Computed values

La2(HPO3)3·2H2O (P-1)
functional: r2SCAN
average on-site harmonic force constant for lanthanum: 192 N/m
average on-site harmonic force constant for hydrogen: 223 N/m
average on-site harmonic force constant for phosphorus: 970 N/m
average on-site harmonic force constant for oxygen: 367 N/m

SnZnAsP (Cc)
functional: r2SCAN
average on-site harmonic force constant for zinc: 103 N/m
average on-site harmonic force constant for tin: 177 N/m
average on-site harmonic force constant for arsenic: 158 N/m
average on-site harmonic force constant for phosphorus: 167 N/m

MgIn2B2O6 (P-1)
functional: r2SCAN
average on-site harmonic force constant for magnesium: 131 N/m
average on-site harmonic force constant for indium: 212 N/m
average on-site harmonic force constant for boron: 596 N/m
average on-site harmonic force constant for oxygen: 308 N/m

Ca3Mn(SO4)2(OH)6·3H2O (P6_3/mmc)
functional: r2SCAN+U
average on-site harmonic force constant for calcium: 120 N/m
average on-site harmonic force constant for manganese: 532 N/m
average on-site harmonic force constant for hydrogen: 267 N/m
average on-site harmonic force constant for sulfur: 1264 N/m
average on-site harmonic force constant for oxygen: 409 N/m

ditantalum silicide (I4/mcm)
functional: r2SCAN
average on-site harmonic force constant for tantalum: 226 N/m
average on-site harmonic force constant for silicon: 255 N/m

MgCrV(PO4)2F2 (P-1)
functional: r2SCAN+U
average on-site harmonic force constant for magnesium: 185 N/m
average on-site harmonic force constant for chromium: 415 N/m
average on-site harmonic force constant for vanadium: 330 N/m
average on-site harmonic force constant for phosphorus: 1004 N/m
average on-site harmonic force constant for oxygen: 363 N/m
average on-site harmonic force constant for fluorine: 145 N/m

Ni2CaO4 (P2/c)
functional: r2SCAN+U
average on-site harmonic force constant for calcium: 132 N/m
average on-site harmonic force constant for nickel: 399 N/m
average on-site harmonic force constant for oxygen: 206 N/m

CdBa2S3 (Pnma)
functional: r2SCAN+rVV10
average on-site harmonic force constant for barium: 72 N/m
average on-site harmonic force constant for cadmium: 102 N/m
average on-site harmonic force constant for sulfur: 85 N/m

SnLaSbO6 (P312)
functional: r2SCAN
average on-site harmonic force constant for lanthanum: 147 N/m
average on-site harmonic force constant for tin: 446 N/m
average on-site harmonic force constant for antimony: 594 N/m
average on-site harmonic force constant for oxygen: 211 N/m

Zn4BeS5 (I-4m2)
functional: r2SCAN
average on-site harmonic force constant for zinc: 119 N/m
average on-site harmonic force constant for beryllium: 105 N/m
average on-site harmonic force constant for sulfur: 164 N/m

Sr3CaS4 (P4/mmm)
functional: r2SCAN+rVV10
average on-site harmonic force constant for strontium: 95 N/m
average on-site harmonic force constant for calcium: 66 N/m
average on-site harmonic force constant for sulfur: 84 N/m

rock-salt GaN (Fm-3m)
functional: r2SCAN
average on-site harmonic force constant for gallium: 199 N/m
average on-site harmonic force constant for nitrogen: 192 N/m

CaGeWO6 (P-31c)
functional: r2SCAN
average on-site harmonic force constant for calcium: 101 N/m
average on-site harmonic force constant for germanium: 415 N/m
average on-site harmonic force constant for tungsten: 626 N/m
average on-site harmonic force constant for oxygen: 247 N/m

SrGa4S7 (Pmn21)
functional: r2SCAN
average on-site harmonic force constant for strontium: 31 N/m
average on-site harmonic force constant for gallium: 192 N/m
average on-site harmonic force constant for sulfur: 145 N/m

HfBa3F10 (Cmcm)
functional: r2SCAN
average on-site harmonic force constant for barium: 108 N/m
average on-site harmonic force constant for hafnium: 459 N/m
average on-site harmonic force constant for fluorine: 97 N/m

Ba6Te2Se3S (C2/m)
functional: r2SCAN+rVV10
average on-site harmonic force constant for barium: 65 N/m
average on-site harmonic force constant for tellurium: 68 N/m
average on-site harmonic force constant for selenium: 56 N/m
average on-site harmonic force constant for sulfur: 44 N/m

strontium fluoroberyllate (P2_1/c)
functional: r2SCAN
average on-site harmonic force constant for strontium: 111 N/m
average on-site harmonic force constant for beryllium: 316 N/m
average on-site harmonic force constant for fluorine: 138 N/m

BiSb3Se6 (P21/m)
functional: r2SCAN+rVV10
average on-site harmonic force constant for bismuth: 74 N/m
average on-site harmonic force constant for antimony: 94 N/m
average on-site harmonic force constant for selenium: 78 N/m

AlGaZnS4 (I-4)
functional: r2SCAN
average on-site harmonic force constant for zinc: 108 N/m
average on-site harmonic force constant for gallium: 191 N/m
average on-site harmonic force constant for aluminum: 207 N/m
average on-site harmonic force constant for sulfur: 159 N/m

BaCu(SeO3)2 (C2/c)
functional: r2SCAN
average on-site harmonic force constant for barium: 83 N/m
average on-site harmonic force constant for copper: 234 N/m
average on-site harmonic force constant for selenium: 553 N/m
average on-site harmonic force constant for oxygen: 225 N/m

tantalum dioxide (Pbca)
functional: r2SCAN
average on-site harmonic force constant for tantalum: 404 N/m
average on-site harmonic force constant for oxygen: 224 N/m

zinc molybdate (P-1)
functional: r2SCAN
average on-site harmonic force constant for zinc: 139 N/m
average on-site harmonic force constant for molybdenum: 960 N/m
average on-site harmonic force constant for oxygen: 262 N/m

BaAg2O2 (I41/amd)
functional: r2SCAN
average on-site harmonic force constant for silver: 139 N/m
average on-site harmonic force constant for barium: 77 N/m
average on-site harmonic force constant for oxygen: 128 N/m

V8MgO20 (Pm)
functional: r2SCAN+U+rVV10
average on-site harmonic force constant for magnesium: 121 N/m
average on-site harmonic force constant for vanadium: 602 N/m
average on-site harmonic force constant for oxygen: 257 N/m

Mn4Y3CaO12 (Pm)
functional: r2SCAN+U
average on-site harmonic force constant for calcium: 128 N/m
average on-site harmonic force constant for yttrium: 202 N/m
average on-site harmonic force constant for manganese: 338 N/m
average on-site harmonic force constant for oxygen: 155 N/m

6H-TcBaO3 (P6_3/mmc)
functional: r2SCAN
average on-site harmonic force constant for barium: 97 N/m
average on-site harmonic force constant for technetium: 430 N/m
average on-site harmonic force constant for oxygen: 181 N/m

Ni2Zr4N (Fd-3m)
functional: r2SCAN
average on-site harmonic force constant for zirconium: 179 N/m
average on-site harmonic force constant for nickel: 70 N/m
average on-site harmonic force constant for nitrogen: 196 N/m

Al2MnTeO8 (Cmmm)
functional: r2SCAN+U
average on-site harmonic force constant for manganese: 490 N/m
average on-site harmonic force constant for aluminum: 286 N/m
average on-site harmonic force constant for tellurium: 765 N/m
average on-site harmonic force constant for oxygen: 284 N/m